{"compound": "La2CF", "space_group": "R-3m", "method": "SevenNet-l3i5 (machine-learned potential)", "cell volume V (hexagonal axes) [Å³]": 244.0, "number of formula units Z": 3, "volume per atom [Å³]": 20.33}
{"compound": "Rb2CO3 (rubidium carbonate)", "space_group": "P2_1/c", "method": "GGA-PBEsol", "volume of the unit cell (Z = 4) [Å³]": 431.5}
{"compound": "Sr2GaSbO6", "space_group": "P4/mbm", "method": "GGA-PBEsol", "unit cell volume (Z = 2) [Å³]": 245.6}
{"compound": "Hf2S3Te", "space_group": "P3m1", "method": "rev-vdW-DF2", "conventional cell volume [Å³]": 141.2, "number of formula units Z": 1}
{"compound": "Li3Zn", "space_group": "Fm-3m", "method": "PBE+D3", "cell volume V [Å³]": 254.2, "number of formula units Z": 4, "volume per atom [Å³]": 15.89}
{"compound": "ordered SrZr0.5Hf0.5O3", "space_group": "Amm2", "method": "SevenNet-l3i5 (machine-learned potential)", "cell volume V (20 atoms) [Å³]": 290.9}
{"compound": "B2 PdIn", "method": "r²SCAN", "unit cell volume [Å³]": 35.01, "number of atoms in the cell": 2, "volume per atom [Å³]": 17.51}
{"compound": "SrBi2S6", "space_group": "P-31m", "method": "r2SCAN+SOC", "unit cell volume [Å³]": 253.5, "number of formula units Z": 1}
{"compound": "Ac2FeGaO6", "space_group": "C2/m", "method": "HSE06", "unit-cell volume [Å³]": 248.6, "number of atoms in the cell": 20}
{"compound": "BiIrS2", "space_group": "R-3m", "method": "r²SCAN", "cell volume (hexagonal axes, 12 atoms) [Å³]": 266.3}
{"compound": "Ba2YInSe5", "space_group": "Cmc2_1", "method": "rev-vdW-DF2", "unit-cell volume (36 atoms) [Å³]": 1068, "volume per atom [Å³]": 29.66}
{"compound": "Ba2Si (dibarium silicide)", "space_group": "Fm-3m", "method": "r²SCAN", "conventional cell volume [Å³]": 516.3, "number of atoms in the cell": 12}
{"compound": "beta-Li2TiO3", "space_group": "C2/c", "method": "r2SCAN+U", "cell volume (48 atoms) [Å³]": 423.8, "volume per atom [Å³]": 8.830}
{"compound": "CsNaCuSe3", "space_group": "P-62m", "method": "r²SCAN", "volume of the unit cell (12 atoms) [Å³]": 392.2}
{"compound": "1T-tin(IV) selenide", "space_group": "P-3m1", "method": "r2SCAN+D3(BJ)", "volume of the unit cell [Å³]": 78.89, "number of formula units Z": 1}
{"compound": "SiC (silicon carbide)", "space_group": "P-6m2", "method": "GFN1-xTB (tight binding)", "unit-cell volume [Å³]": 63.87, "number of atoms in the cell": 4}
{"compound": "In4PAsSb2", "space_group": "P3m1", "method": "r²SCAN", "cell volume V (8 atoms) [Å³]": 248.5}
{"compound": "Ga2AlPAs2", "space_group": "C2", "method": "GFN1-xTB (tight binding)", "cell volume V (24 atoms) [Å³]": 545.0, "volume per atom [Å³]": 22.71}
{"compound": "Ta2BAs", "space_group": "P6_3/mmc", "method": "r²SCAN", "unit-cell volume [Å³]": 117.6, "number of atoms in the cell": 8}
{"compound": "CdSnN2", "space_group": "P-4m2", "method": "PBE+D3", "cell volume (4 atoms) [Å³]": 64.50, "volume per atom [Å³]": 16.13}
{"compound": "OsPdSb", "space_group": "F-43m", "method": "PET-OMat-S (machine-learned potential)", "cell volume (12 atoms) [Å³]": 228.6}
{"compound": "LaZn2Ge2", "space_group": "P-3m1", "method": "optB88-vdW", "conventional cell volume [Å³]": 112.6, "number of atoms in the cell": 5}
{"compound": "Ti3Ni2AgAl15", "space_group": "Cm", "method": "GGA-PBEsol", "cell volume V [Å³]": 652.1, "number of atoms in the cell": 42}
{"compound": "ordered Mg0.25Zn0.75Te", "space_group": "R3m", "method": "r2SCAN+rVV10", "unit cell volume (hexagonal axes, 24 atoms) [Å³]": 704.7}